{"compound": "NiCu2Zn5(1 1 4) surface", "space_group": "No. 139", "system": "NiCu2Zn5 termination above NiCu2Zn5", "method": "r²SCAN", "work function [eV]": 4.8}
{"compound": "PdAg8", "space_group": "I4/mmm", "system": "(110) surface, 12.1 Å film", "method": "r2SCAN+SOC", "work function [eV]": 4.3}
{"compound": "Mg2NbPd3(1 1 0) surface", "space_group": "No. 123", "system": "6.2 Å slab", "method": "r²SCAN", "work function [eV]": 4.1}
{"compound": "Ga2S2Te", "system": "iodine at the tellurium position in a sheet, 1-in-12 replacement", "method": "rev-vdW-DF2", "work function [eV]": 5.4}
{"compound": "MgCo6P4(10-10) surface", "space_group": "No. 187", "system": "Mg termination above 2 Co", "method": "r²SCAN", "work function [eV]": 3.8}
{"compound": "RuCuZn2(1 0 1) surface", "space_group": "No. 139", "method": "r²SCAN", "work function [eV]": 4.4}
{"compound": "Cu8In", "space_group": "I4/mmm", "system": "(100) surface, 11.6 Å film", "method": "r2SCAN+D3(BJ)", "work function [eV]": 4.4}
{"compound": "B2 LiHg(1 0 0) surface", "system": "Hg termination above Li", "method": "r²SCAN", "work function [eV]": 4.0}
{"compound": "NaCu2Ga8(1 0 3) surface", "space_group": "No. 139", "method": "r²SCAN", "work function [eV]": 3.9}
{"compound": "Cu2Al(0 1 0) surface", "space_group": "No. 63", "method": "r²SCAN", "work function [eV]": 4.7}
{"compound": "BaCuSi(0 0 1) surface", "space_group": "No. 198", "system": "9.8 Å slab", "method": "r²SCAN", "work function [eV]": 2.8}
{"compound": "cubic BaMoO3(2 1 0) surface", "method": "r²SCAN", "work function [eV]": 2.4}